Simulation summary

formula & symmetry & case & functional & remark & result & experiment \\
\hline
tetragonal W$_2$GaP & P4mm & - & SOGGA11 & - & lowest optical phonon at the zone centre (negative if imaginary) 106.4 cm⁻¹ & - \\
tetragonal RuRh$_3$Al$_4$ & P4/mmm & on the lattice of RuCo3Al4 & r2SCAN & - & lowest optical phonon at the zone centre (negative if imaginary) 118.9 cm⁻¹ & - \\
L12 PtPd$_3$ & - & - & PBEsol & - & lowest optical phonon at the zone centre (negative if imaginary) 139.2 cm⁻¹ & - \\
orthorhombic Fr$_4$AuBr$_3$ & Cmmm & - & r2SCAN & - & lowest optical phonon at the zone centre (negative if imaginary) 16.44 cm⁻¹ & - \\
tetragonal MnAlGe (manganese aluminum germanide) & I4mm & - & HSE06 & - & lowest optical phonon at the zone centre (negative if imaginary) 221.0 cm⁻¹ & - \\
B2Al2P3As & P3m1 & - & PET-OMat-S (machine-learned potential) & - & lowest optical phonon at the zone centre (negative if imaginary) 89.91 cm⁻¹ & - \\
trigonal In$_4$N$_3$P & P3m1 & - & PBEsol & - & lowest optical phonon at the zone centre (negative if imaginary) 42.21 cm⁻¹ & - \\
MgCN2 & P63/mmc & +6.75% shear strain between [1-100] and [0001] & PBEsol & - & lowest optical phonon at the zone centre (negative if imaginary) 46.97 cm⁻¹; mean electronic relative permittivity 3.447; long-wavelength refractive index (mean over directions) 1.857 & - \\
rhombohedral TiNbC & R$\bar{3}$m & - & SevenNet-0 (machine-learned potential) & - & lowest optical phonon at the zone centre (negative if imaginary) 58.26 cm⁻¹ & - \\
tetragonal YPd$_2$Ge$_2$ & I4/mmm & -0.5% uniaxial strain along [100] & r2SCAN & - & lowest optical phonon at the zone centre (negative if imaginary) 79.56 cm⁻¹ & - \\
TiMo5Al2C4 & P3m1 & - & PET-OMAD-S (machine-learned potential) & - & lowest optical phonon at the zone centre (negative if imaginary) 60.34 cm⁻¹ & - \\
orthorhombic La$_3$NAs$_2$ & Immm & - & PET-OMAD-S (machine-learned potential) & - & lowest optical phonon at the zone centre (negative if imaginary) -206.4 cm⁻¹ & - \\
hexagonal NaGaGe & P6$_3$/mmc & - & PBEsol & - & lowest optical phonon at the zone centre (negative if imaginary) -33.06 cm⁻¹ & - \\
trigonal BaIrSnO$_6$ & P312 & on the lattice of BaIrGeO6 & PBEsol & - & lowest optical phonon at the zone centre (negative if imaginary) 82.82 cm⁻¹ & - \\
HgTe & P3221 & +3.6% shear strain between [11-20] and [0001] & PBEsol & - & lowest optical phonon at the zone centre (negative if imaginary) 21.29 cm⁻¹ & - \\
Cd3SSeTe & Imm2 & - & Stillinger-Weber (force field) & - & lowest optical phonon at the zone centre (negative if imaginary) 74.22 cm⁻¹ & - \\
hexagonal Ti$_3$Mo$_3$Ge$_2$Si & P$\bar{6}$2m & +2% uniaxial strain along [0001], other dimensions held & PET-MAD-S 1.6 (machine-learned potential) & - & lowest optical phonon at the zone centre (negative if imaginary) 110.4 cm⁻¹ & - \\
tetragonal AgCd$_2$InS$_4$ & I$\bar{4}$2m & at 6 GPa & r2SCAN & - & lowest optical phonon at the zone centre (negative if imaginary) 18.81 cm⁻¹ & - \\
orthorhombic HfO$_2$ (hafnium(IV) oxide) & Pca2$_1$ & at 2.5 GPa & PBEsol & - & lowest optical phonon at the zone centre (negative if imaginary) 126.2 cm⁻¹; mean lattice thermal conductivity at 300 K 13.52 W/(m K); mean lattice thermal conductivity at 300 K with a single isotope of each element 13.57 W/(m K) & HfO2 (phase not stated) at ambient pressure: thermal conductivity 1.67 W/(m K) (311 K) \\
trigonal ordered YIn$_{1.5}$Ga$_{1.5}$N$_4$ & P3m1 & - & HSE06 & - & lowest optical phonon at the zone centre (negative if imaginary) 32.82 cm⁻¹ & - \\
monoclinic ZnCd$_2$C$_3$N$_6$ & C2/m & at 16 GPa & PBEsol & - & lowest optical phonon at the zone centre (negative if imaginary) 75.55 cm⁻¹ & - \\
orthorhombic MnRh & Pmma & - & r2SCAN & not the ground state; doubtful & lowest optical phonon at the zone centre (negative if imaginary) 124.8 cm⁻¹ & - \\
coesite (SiO2) & C2/c & - & r2SCAN & - & lowest optical phonon at the zone centre (negative if imaginary) 79.53 cm⁻¹; mean electronic relative permittivity 2.538; long-wavelength refractive index (mean over directions) 1.593 & refractive index 1.59 (coesite, at 589 nm, mean index); SiO2 (amorphous): electronic permittivity 2.15 (high-frequency dielectric constant) \\
trigonal Ca$_2$SnTe$_3$ & P$\bar{3}$m1 & - & PET-OMat-S (machine-learned potential) & - & lowest optical phonon at the zone centre (negative if imaginary) 53.24 cm⁻¹; mean lattice thermal conductivity at 300 K 2.037 W/(m K); lattice thermal conductivity across the c axis at 300 K 2.107 W/(m K); lattice thermal conductivity along the c axis at 300 K 1.898 W/(m K); mean lattice thermal conductivity at 300 K with a single isotope of each element 2.069 W/(m K) & - \\